At the LDA level, orthorhombic Be2RuNi2Tm (Cmmm) shows a density of 9.38 g/cm3, an energy relative to competing phases of 31 meV/atom and a density of states at the Fermi level of 0.55 per eV per atom.